Simulation summary

With HSE06, we obtain for a neutral H interstitial in Ti6CoGa2 [P-62m, hexagonal] (27-atom cell, from the pure elements) (remark: doubtful: it includes the strain energy of another functional's geometry) an energy of formation of -0.79 eV. Calculations on a neutral Cu vacancy in TiCuAl2 [P1] (36-atom cell, from the pure elements) with PBEsol yield an energy of formation of 1.30 eV.